First-principles data

We ran r²SCAN+U and HSE06 on SrMnTeO6 [P312] (remark: signs depend on the cell's orientation) and found that its piezoelectric modulus e14 is -0.05 C/m² and its piezoelectric modulus e22 is -0.29 C/m².